DFT (r2SCAN) run on rhombohedral platinum palladium silicide (PtPd3Si4) [R3] finished: unit-cell volume (hexagonal axes) = 348.0 Å³, number of atoms in the cell = 24
DFT (r2SCAN) run on trigonal titanium ruthenium selenide (Ti4RuSe8) [P-3m1] finished: unit-cell volume = 264.7 Å³, number of atoms in the cell = 13
SOGGA run on Sc3Ti5P8 [R-3m] finished: unit-cell volume (hexagonal axes, 48 atoms) = 761.4 Å³
DFT-PBE run on monoclinic yttrium aluminum gallium nitride (Y4AlGaN6) [Cm] finished: unit-cell volume = 373.7 Å³, number of formula units Z = 2
rSCAN run on Au2ZnGe [Fm-3m] finished: unit-cell volume = 273.7 Å³, number of atoms in the cell = 16, volume per atom = 17.11 Å³
PET-OMat-S+D3(BJ) (machine-learned potential) run on tetragonal hafnium zirconium oxide (Hf3ZrO8) [P-4m2] finished: unit-cell volume (12 atoms) = 133.2 Å³
rigid-ion Morse (force field) run on BaTiO3 [C2/m] finished: unit-cell volume = 340.2 Å³, number of formula units Z = 4
PBE+D3(BJ) run on rhombohedral MoAsI [R3m] finished: unit-cell volume (hexagonal axes) = 191.2 Å³, number of formula units Z = 3, volume per atom = 21.25 Å³
r2SCAN+rVV10 run on tetragonal potassium strontium chloride (K2SrCl4) [I-42d] finished: unit-cell volume = 747.0 Å³, number of formula units Z = 4, volume per atom = 26.68 Å³
PET-MAD-S 1.6+D3(BJ) (machine-learned potential) run on rhombohedral Bi3SbTe6 [R3m] finished: unit-cell volume (hexagonal axes) = 1034 Å³, number of formula units Z = 3, volume per atom = 34.46 Å³
MACE-MPA-0 (machine-learned potential) run on cubic CdGa7 intermetallic [Fm-3m] finished: unit-cell volume = 627.3 Å³, number of atoms in the cell = 32, volume per atom = 19.60 Å³
DFT-PBE run on rhombohedral Zr2GeTe2 [R-3m] finished: unit-cell volume (hexagonal axes, 15 atoms) = 400.5 Å³
DFT-PBEsol run on orthorhombic SnPbSi2O8 [Cmmm] finished: unit-cell volume = 248.3 Å³, number of formula units Z = 2
DFT-PBE run on CrOF2 [P3112] finished: unit-cell volume (Z = 3) = 135.1 Å³, volume per atom = 11.26 Å³
PET-OMat-S (machine-learned potential) run on BeTe3 [P-421m] (remark: doubtful: it relaxed to a cell whose proportions differ from the given one's by over 8%) finished: unit-cell volume = 250.4 Å³, number of atoms in the cell = 8
DFT-PBEsol run on trigonal niobium hemicarbide [P-3m1] finished: unit-cell volume (Z = 1) = 41.37 Å³, volume per atom = 13.79 Å³
B1WC run on monoclinic zinc cadmium oxide (ZnCdO2) [Cm] finished: unit-cell volume = 328.3 Å³, number of formula units Z = 6, volume per atom = 13.68 Å³
PET-MAD-S 1.6 (machine-learned potential) run on hexagonal Nb6AlSiC4 [P-6m2] finished: unit-cell volume (Z = 1) = 159.6 Å³
MACE-MPA-0 (machine-learned potential) run on hexagonal vanadium tantalum boride (VTaB2) [P-6m2] finished: unit-cell volume (4 atoms) = 53.25 Å³, volume per atom = 13.31 Å³
DFT (r2SCAN) run on monoclinic zirconium telluride (Zr5Te) [C2/m] finished: unit-cell volume (12 atoms) = 274.6 Å³
r2SCAN+rVV10 run on BeP2O5F2 [I213] finished: unit-cell volume = 3281 Å³, number of atoms in the cell = 120
r2SCAN+U run on monoclinic iron chromium vanadium oxide (Fe3CrV4O16) [P2/m] finished: unit-cell volume = 283.9 Å³, number of formula units Z = 1
DFT (r2SCAN) run on trigonal Pd2Pt2Cu intermetallic [P-3m1] finished: unit-cell volume = 72.45 Å³, number of atoms in the cell = 5
DFT (r2SCAN) run on Bi8In3Nb4WO28 [P1] finished: unit-cell volume = 628.8 Å³, number of atoms in the cell = 44